Calculated properties

formula & symmetry & system & method & peak relaxation-time-normalized power factor at 300 K [×10¹⁰ W/(m K² s)] & peak relaxation-time-normalized power factor at 600 K [×10¹⁰ W/(m K² s)] & peak relaxation-time-normalized power factor at 900 K [×10¹⁰ W/(m K² s)] \\
\hline
Tl2WO4 & P-3m1, #164 & n-type conduction & r2SCAN with spin–orbit coupling & 18 & 25 & 29 \\